First-principles data

r2SCAN gives Ba2InTaO6 (barium indium tantalate) in Fm-3m a root mean square displacement (RMSD) of tantalum atoms along a single axis at 0 K of 2.6 pm and a root mean square displacement (RMSD) of tantalum atoms along a single axis at 300 K of 5.1 pm.
r2SCAN predicts that AgCuGa2Se4 in I-4 has a root mean square displacement (RMSD) of silver atoms along a single axis at 0 K of 5.2 pm and a root mean square displacement (RMSD) of silver atoms along a single axis at 300 K of 15.6 pm.